Ba7Br2Cl12 in P-6, no. 174
functional: r2SCAN+rVV10
nearest-neighbour bond length d(Ba–Cl): 3.02 Å
nearest-neighbour bond length d(Ba–Br): 3.73 Å

MgV2(PO4)2 in C2/c, no. 15
functional: r2SCAN+U
nearest-neighbour bond length d(P–O): 1.52 Å
nearest-neighbour bond length d(V–O): 2.04 Å
nearest-neighbour bond length d(Mg–O): 2.08 Å